DFT results

Formula  Space group  Theory  Remark  Result
CdMg3Se2STe  Cm  LDA  doubtful: it includes the strain energy of another functional's geometry  formation energy -1.01 eV per atom
CsFePaO5  No. 15  r²SCAN+U shifted to the HSE06 gap  -  refractive index at long wavelengths 2.24; electronic permittivity 5.00; refractive index at 589 nm 2.69; birefringence at long wavelengths 0.375; birefringence at 589 nm 1.163; onset of direct absorption at 1 per μm 1.71 eV
Co3P6O20  C2221  HSE06  -  sizes of the largest moments within atomic spheres (Co) 3.35 μB; sizes of the largest moments within atomic spheres (O) 0.19 μB
La3Mg3TlIn2  No. 189  r2SCAN  -  electrons per atom (filled shells, Tl 6p) 3.2; band centre from the Fermi level (filled shells, Tl 6p) -1.91 eV; electrons per atom (filled shells, In 5s) 1.3; band centre from the Fermi level (filled shells, In 5s) -5.50 eV; electrons per atom (filled shells, In 5p) 2.8; band centre from the Fermi level (filled shells, In 5p) -1.38 eV